formula & symmetry & functional & remark & result & experiment \\
\hline
HfFeGa₅ & P4/mmm, No. 123 & r2SCAN & - & shear modulus 57.6 GPa; Young's modulus 147 GPa; Poisson ratio 0.27; density 8.66 g/cm³; hydrostatic bulk modulus 108 GPa; universal anisotropy index 0.20 & - \\
Ca₃SiO₅ & P4̄3m, No. 215 & AM05 & doubtful: it includes the strain energy of another functional's geometry & formation energy -3.00 eV/atom & Ca3SiO5 (phase not stated): formation enthalpy -2931 kJ/mol (298 K) \\
CeCr4Al8 & I4/mmm & r2SCAN & - & electrons per atom (filled shells, Al 3p) 2.2; band centre from the Fermi level (filled shells, Al 3p) -3.55 eV & - \\
tetragonal γ-LiAlO₂ & - & BEEF-vdW & - & longitudinal speed of sound 8.19 km/s; transverse speed of sound 4.66 km/s; Debye temperature 696 K & LiAlO2 (phase not stated): Debye temperature 676 K (calorimetric, low-temperature heat capacity) \\
SrSnTeSe & Pmm2 & r2SCAN+rVV10 & - & electron density of states mass 0.63 m_e; effective density of conduction states at 300 K 1.3e+19 per cm³; distance to the next conduction band 0.55 eV; hole mass 0.15 m_e; hole density of states mass 0.33 m_e; effective density of valence states at 300 K 4.7e+18 per cm³ & - \\
LaMg₄Pd₂ & P4₂/mnm, No. 136 & r2SCAN & - & permittivity at 633 nm (ε1) -8.5; permittivity at 633 nm (ε2) 16 & - \\
film of P6₃/mmc WB₂(0001) on P3̄m1 PtS₂(0001) & - & r2SCAN+rVV10 & - & shortest distance across 2.40 Å; interface dipole -0.59 eV & - \\
V₄CrRh & Cmmm, No. 65 & r2SCAN & - & formation energy -0.21 eV/atom & - \\